crystal; symmetry; system; experiment; theory; remark; result
Co2 Cu6 Ni3 Pt5; #1; P1-type order, 41% pairs of dissimilar atoms; -; BEEF-vdW; doubtful: it includes the strain energy of another functional's geometry; total energy minus that of the P1 configuration in which 59% of pairs are unlike 30.62 meV atom⁻¹
Cd1 I3 Li1; #12; +0.8% axial strain in the [100] direction; -; rev-vdW-DF2; -; theoretical smallest direct gap 2.318 eV
ZnInON; Pca21; -; -; r2SCAN; -; "avg. Bader vol. (Zn) 11.1 Å3; avg. Bader vol. (In) 14.9 Å3; avg. Bader vol. (O) 13.8 Å3; avg. Bader vol. (N) 14.9 Å3"
Cc Cu2GeS3(010) on F-43m AlP(110); -; -; -; r2SCAN+rVV10 with HSE06 band edges; -; "VBM of Cu2GeS3 relative to AlP 0.954 eV; CBM of Cu2GeS3 relative to AlP -0.0811 eV"
Al3 Fe2 Si3 (001) surface; #14; terminated by half a layer of Si, with Si beneath and, on the other side, terminated by half a layer of Si, with 2 Al beneath; -; r2SCAN; -; "mean E_surf 1.84 J/m2; isotropic part of the mean tensile surface stress 2.0 N/m"
Ni3N; P6322; -; -; isotropic Eliashberg theory in r2SCAN; -; superconducting critical temperature Tc (isotropic Migdal–Eliashberg, r2SCAN, with any spin–orbit coupling correction) 0.0 K
S4 Sb1 Ti1; #10; -; -; r2SCAN+rVV10; -; ρλ along the worst axis 285 ×10⁻¹⁶ Ω m²
Co1 K1 Os1 P2; #119; -; -; r2SCAN; -; theoretical energy band gap 0.00 eV
Al1 Li1 Ni2; #123; -; -; RPA@r2SCAN; -; ΔHf -0.30 eV/atom
Rb4 S5 W1; #4; -; -; HSE06; -; theoretical energy band gap 1.42 eV
MoAs; P-6m2; -; -; r2SCAN; -; "principal EFG component Vzz at the Mo site 0.65 ×10²¹ V/m²; asymmetry parameter η of the Mo EFG tensor 0.00; absolute value of eQV_zz/h at the molybdenum nucleus 0.348 MHz; highest pure quadrupole resonance frequency of molybdenum 0.104 MHz; principal EFG component Vzz at the As site -1.68 ×10²¹ V/m²; asymmetry parameter η of the As EFG tensor 0.00"
ErMg(100)/La2Si2O7(011) interface; -; -; -; r2SCAN+rVV10; -; "minimum atom–atom distance between film and substrate 2.19 Å; interface dipole 3.15 eV"
Al1 B1 Ba1 F2 O3; #176; -; -; r2SCAN; -; "principal EFG component Vzz at the O site 6.52 ×10²¹ V/m²; asymmetry parameter η of the O EFG tensor 0.29; absolute value of eQV_zz/h at the oxygen nucleus 4.04 MHz; highest pure quadrupole resonance frequency of oxygen 1.19 MHz; principal EFG component Vzz at the F site 4.64 ×10²¹ V/m²; asymmetry parameter η of the F EFG tensor 0.00"
Ba6 F1 Ge2 N1; #225; -; -; r2SCAN+rVV10; -; "elastic shear modulus 25.7 GPa; elastic modulus 63.0 GPa; lateral contraction ratio ν 0.23; D_calc 5.29 g/cm3; bulk modulus under hydrostatic loading 38.3 GPa; universal anisotropy index A^U 0.18"
pyrochlore La2Ti2O7; Fd-3m; -; La2Ti2O7 (P21): density = 5.6 g/cm³; r2SCAN; -; "energy above the hull (EAH) 62 meV atom⁻¹; energy of cohesion 6.95 eV/atom; D_calc 5.69 g/cm3"
Cl4 Ge2 H2; #14; cell parameters taken from Si2H2Cl4; -; HSE06+BSE; -; "ground-state direct-exciton binding energy 1.546 eV; excitation energy of the lowest-lying bright excitonic state 3.885 eV; refractive index at λ = 589 nm from the Bethe–Salpeter equation 1.927"